Calculated properties

With r2SCAN+rVV10, we obtain for WMoSe3S in P-6m2 a mean electron mass of 0.43 electron masses.
With DFT-r2SCAN, we obtain for Y3AuO6 in P-1 a bulk modulus of 154 GPa.
Calculations on nitrogen substituting for oxygen (N_O) in inverse spinel Mg2SnO4 in Imma (site 8i at 0.23 0.25 0.0) with r2SCAN with HSE06 band edges yield a zero phonon line (hole capture at charge -1) of 2.47 eV, a relaxation energy (hole capture at charge -1) of 1.02 eV, a mean phonon energy (hole capture at charge -1) of 57 meV, a lower bound on the Huang Rhys factor (hole capture at charge -1) of 17.9, a classical barrier to nonradiative capture (hole capture at charge -1) of 0.52 eV and an emission peak if radiative (hole capture at charge -1) of 1.46 eV.
With r2SCAN+rVV10, we obtain for Ca4Sb2S in I-42d a shear modulus of 20.5 GPa, a Young's modulus of 52.8 GPa, a Poisson ratio of 0.29, a density of 3.71 g/cm³, a hydrostatic bulk modulus of 40.8 GPa and a universal anisotropy index of 0.65.
Calculations on ZnMn2S3 in Cmc21 with DFT-HSE06 yield a computed least direct gap of 3.87 eV.
Calculations on LaFeHf2N4 in Cmcm with DFT-r2SCAN yield an energy of formation of -1.50 eV per atom.
Calculations on Ge(100) with a Sn overlayer with r2SCAN with HSE06 band edges yield an electron barrier of 0.676 eV and a hole barrier of -0.0238 eV.
Calculations on Sr2AgTcO6 in P21/c with DFT-HSE06 yield a computed least direct gap of 1.36 eV and a computed band gap with spin-orbit coupling of 1.34 eV.
With DFT-r2SCAN, we obtain for BaRh4B4 in P42/n an interband ε2 (3 eV) of 14 and an interband ε2 (5 eV) of 8.1.
Calculations on Sb in Cmce with r2SCAN+rVV10 yield a nearest neighbours (Sb–Sb) of 2.86 Å.
With DFT-r2SCAN, we obtain for CrRh6In5 in Cmmm a log moment slope with log volume of 0.50 and a hydrostatic bulk modulus of 172 GPa.
With r2SCAN+rVV10, we obtain for C2/m TaAs2(100) on R-3m B6As(10-11) a shortest distance across of 2.03 Å and an interface dipole of -0.0574 eV.
Calculations on Hf3Mo2Pt in P-3m1 with DFT-r2SCAN yield an interband ε2 (3 eV) of 15 and an interband ε2 (5 eV) of 11.
Calculations on CaMg5Au6 in P2/m with DFT-r2SCAN yield a shear modulus of 27.5 GPa, a Young's modulus of 74.3 GPa, a Poisson ratio of 0.35, a density of 10 g/cm³, a hydrostatic bulk modulus of 82.0 GPa and a universal anisotropy index of 0.86.
With r2SCAN with spin–orbit coupling, we obtain for Ba3SrCa2S6 in C2/m a r2SCAN gap with the coupling of 2.50 eV.
With DFT-r2SCAN, we obtain for WAl4 in Cm an adsorption energy of O by r2SCAN of -2.178 eV.
Calculations on Pb2ScPaO6 in C2/m with DFT-r2SCAN yield a distance to the next valence band of 0.64 eV.
With DFT-r2SCAN, we obtain for DyCoIn5 in P4/mmm a states at the Fermi level per eV per atom of its element (Dy 5d) of 0.36, a states at the Fermi level per eV per atom of its element (Co 3d) of 0.67, a states at the Fermi level per eV per atom of its element (In 5s) of 0.033 and a states at the Fermi level per eV per atom of its element (In 5p) of 0.18.
With DFT-r2SCAN, we obtain for barium substituting for yttrium (Ba_Y) in YRhH6 in R-3m (1 in 4) a computed widest gap near the Fermi level of 1.525 eV and a computed gap between filled and empty levels of 0.000 eV.
Calculations on Ba3Lu4O9 in R32 with r2SCAN0 (remark: without LO-TO splitting) yield a top optical phonon of 708 cm⁻¹.
With r2SCAN with HSE06 band edges, we obtain for chromium substituting for silicon (Cr_Si) in 3C-SiC in F-43m a transition level above valence band (+2/+1) of 0.15 eV, a transition level below conduction band (+2/+1) of 2.08 eV, a transition level above valence band (+1/0) of 0.59 eV and a transition level below conduction band (+1/0) of 1.64 eV. As measured, SiC (4H, P63mc) has a defect level below the conduction band of 0.74 eV (for Cr, donor) and a defect level below the conduction band of 0.15 eV (for Cr, donor).
Calculations on C17H14NOP in P-1 with DFT-HSE06 yield a computed band gap of 3.64 eV.
With r2SCAN+rVV10, we obtain for Cs3LaPu2S6 in C2/m a mean electron mass of 12.00 electron masses.
Calculations on KCd2InTeSe3 in Cm with MACE-MPA-0 (machine-learned potential) yield a volume of 34.0 Å³ per atom.